{"formula": "Al3Rh8Mg4Si", "sg": "Pm-3m, No. 221", "xc": "r²SCAN+rVV10", "unit-cell volume [Å³]": 215.9, "number of formula units Z": 1}
{"formula": "WMoS3Te", "sg": "P3m1", "xc": "PBE+D3(BJ)", "unit-cell volume [Å³]": 113.1, "number of formula units Z": 1}
{"formula": "alpha-TeO2", "sg": "P41212", "xc": "DFT (LDA)", "unit-cell volume (Z = 4) [Å³]": 165.8}
{"formula": "ordered CGe0.25Si1.75", "sg": "P3m1, No. 156", "xc": "DFT (PBEsol)", "unit-cell volume (12 atoms) [Å³]": 166.1, "volume per atom [Å³]": 13.84}